First-principles data

RbAgMnBr6 in P312 by r2SCAN+U+rVV10 -> electric field gradient (EFG) V_zz at manganese nuclei -0.006 ×10²¹ V/m², (V_xx − V_yy)/V_zz at the Mn site 0.00, Mn quadrupolar coupling magnitude 0.050 MHz, max. NQR freq. (Mn) 0.015 MHz, electric field gradient (EFG) V_zz at bromine nuclei 29.1 ×10²¹ V/m², (V_xx − V_yy)/V_zz at the Br site 0.72
cubic Hf₃SiO₈ in No. 215 by r²SCAN (remark: signs depend on the cell's orientation) -> ionic Pockels coefficient r41 1.21 pm/V
monoclinic La₈Te₁₁S in No. 5 by HSE -> theoretical band gap E_g 1.69 eV
orthorhombic Sc₂CaS₄ in No. 62, interstitial S, in the growth that favours it most by r2SCAN with HSE06 band edges (remark: further charges may be stable) -> formation energy E_f of the defect with charge 0 for a Fermi level at the top of the valence band 1.36 eV, formation energy E_f of the defect with charge -1 for a Fermi level at the top of the valence band 3.57 eV, formation energy E_f of the defect with charge -2 for a Fermi level at the top of the valence band 5.28 eV
triclinic Mn₂V₃WP₆O₂₄ in No. 1 by r2SCAN+U -> size of the spin moment per manganese atom with spin-orbit interaction included 4.31 μ_B, size of the spin moment per vanadium atom with spin-orbit interaction included 1.51 μ_B, size of the spin moment per tungsten atom with spin-orbit interaction included 0.43 μ_B
Pb3CdSe4 in Amm2, at 3 GPa by LDA -> theoretical min. direct gap 0.591 eV
monoclinic MgBi₂O₄ in No. 12 by r2SCAN+SOC -> r²SCAN energy gap with spin-orbit interaction 2.49 eV
orthorhombic Al₂Ni₃Co in No. 47, spins up-up-down by r²SCAN -> largest on-site spin moment 1.867 μ_B
Ga3PTe3 in Cm, holes by r2SCAN+SOC (remark: The undoped crystal's own electrons and holes change the coefficient by 10 μV/K or more up to 10¹⁹ per cm³ at 300 K, up to 10²⁰ at 600 K and up to 10²⁰ at 900 K, and the second set's often at heavier doping and lower temperature too. Those values, of which some even have their sign reversed, hang on the gap, and on giving electrons and holes the same relaxation time. r2SCAN usually makes a gap too narrow. HSE06 gives these bands a gap of 0.38 eV) -> Seebeck coefficient at 300 K and a carrier concentration of 1e+18 cm⁻³ -10 μV K⁻¹, Seebeck coefficient at 300 K and a carrier concentration of 1e+19 cm⁻³ 203 μV K⁻¹, Seebeck coefficient at 300 K and a carrier concentration of 1e+20 cm⁻³ 119 μV K⁻¹, Seebeck coefficient at 300 K and a carrier concentration of 1e+21 cm⁻³ 25 μV K⁻¹
orthorhombic C₈H₆Br₃NO in No. 29 by r2SCAN+rVV10 -> N quadrupolar coupling magnitude 3.46 MHz, max. NQR freq. (N) 2.94 MHz
La2O in Cmc21 by HSE03 -> theoretical band gap E_g 0.00 eV
tetragonal BeCu₂SiS₄ in No. 121, temperature: 600, carriers: electrons, doping: 19 by r²SCAN -> μ_e (AMSET, 600 K, second-best axis) 52 cm²/(V s), POP share of the total electron scattering rate at 600 K (pure crystal) 92 %, inverse electron lifetime due to polar phonons in the impurity-free crystal at 600 K 61.2 per ps, AMSET-calculated mobility at 600 K for an electron concentration of 10¹⁹ cm⁻³ 23 cm²/(V s), electrical conductivity σ calculated with AMSET for 10¹⁹ cm⁻³ electron doping at 600 K 37 S/cm, maximum n-type power factor along the best axis at 600 K (AMSET) 30.7 μW/(cm K²)
1T-platinum disulfide by a thermal average over PBEsol's bands (fitted to HSE06's, with spin-orbit coupling) -> conductivity effective mass of holes from the HSE06 band structure 0.621 m0
orthorhombic VIn₂Br₅ in No. 42 by r2SCAN+U+rVV10 shifted to the HSE06 gap -> theoretical offset of the absorption onset above the band gap 0.21 eV, direct absorption onset at α = 10 μm⁻¹ 3.77 eV, direct contribution to the absorption coefficient at 589 nm 0.00 per μm, η_max of an ideal 0.5 μm thick solar cell (direct transitions only) 10.9 %
monoclinic Hf₂BiNdO₇ in No. 9 by r²SCAN (remark: 4f levels left out) -> theoretical band gap E_g 4.21 eV
monoclinic LiAuF₄ (lithium tetrafluoroaurate) in No. 15 by r²SCAN -> theoretical band gap E_g 2.68 eV
3C-silicon carbide (110) by r²SCAN -> surface formation energy 3.19 J/m2; vs expt.: SiC (hexagonal, P63mc): mean surface energy 3 J/m²
Zn3BeTe4 in P-43m by r2SCAN+rVV10 -> K_0 54 GPa
Ta3Si2 in P4/mbm, (100) surface, ending in half a plane of Ta over Si by r²SCAN -> WF 3.92 eV
rhombohedral CoFe₂Mn₂ (01-12) in No. 160 by r²SCAN -> surface formation energy 2.11 J/m2
tetragonal Al₂CuMn in No. 123 by r²SCAN (remark: metallic, and in good metals electrons carry most of the heat) -> Pugh ratio (K/G) 1.76, P-wave velocity V_P 6.19 km/s, transverse elastic wave velocity v_t 3.52 km/s, Debye temp. 492 K, minimum phonon thermal conductivity 1.3 W m⁻¹ K⁻¹
Cu4SnSb10 in R3m by GGA-PBEsol -> polycrystalline shear modulus in the Voigt-Reuss-Hill approximation 15.80 GPa, Young's modulus (Voigt–Reuss–Hill average) 40.82 GPa, elastic tensor component C11 58.37 GPa, elastic tensor component C12 23.98 GPa, elastic tensor component C13 16.87 GPa, elastic tensor component C33 61.99 GPa
Na5Ce3Te8 in R-3m by r2SCAN+rVV10 -> formation energy -1.35 eV per atom
orthorhombic Pt₂B (100) in No. 58, outermost layer a half layer of B, subsurface 2 Pt by r²SCAN -> mean in-plane tensile surface stress 2.4 N/m
orthorhombic Zn₈Au₃Ba₃ in No. 71 by r²SCAN -> ε″ (interband, 0.5 eV) 86, ε″ (interband, 0.75 eV) 39, ε″ (interband, 1 eV) 23, ε″ (interband, 1.25 eV) 20, ε″ (interband, 1.5 eV) 17, ε″ (interband, 2 eV) 13
1L-Mo₀.₂₅W₀.₇₅Se₂/1L-WTeSe by r2SCAN+rVV10 with HSE06 band edges -> conduction band step from the bottom layer to the top layer 0.295 eV
rhombohedral SnY₈Ge₃Te₄ in No. 166 by HSE -> theoretical energy gap including spin-orbit interaction 0.00 eV
Ti4ZrN4 in I4/m by GFN1-xTB (tight binding) -> min. optical phonon freq. at Γ (imag. as negative) 197.6 cm^-1
triclinic BaK₂Br₆ in No. 2 by r2SCAN+rVV10 -> electric field gradient (EFG) V_zz at potassium nuclei 0.54 ×10²¹ V/m², (V_xx − V_yy)/V_zz at the K site 0.66, K quadrupolar coupling magnitude 0.794 MHz, max. NQR freq. (K) 0.425 MHz, electric field gradient (EFG) V_zz at barium nuclei 8.79 ×10²¹ V/m², (V_xx − V_yy)/V_zz at the Ba site 0.59
orthorhombic BaV₂O₆·H₂O in No. 19 by optB86b-vdW -> V/N 13.4 A^3/atom
orthorhombic La₃SbSe₆ (111) in No. 36, outermost layer La, subsurface Se, from the bulk band edges by r2SCAN+rVV10 -> E_vac − E_CBM 3.69 eV
largely disordered AuSr/a-HfSiO₄ gate stack by r²SCAN (remark: a learned potential made the glass) -> vacuum work function of the separated metal slab 2.576 eV, ideal work of separation with unrelaxed surfaces 2.314 J/m2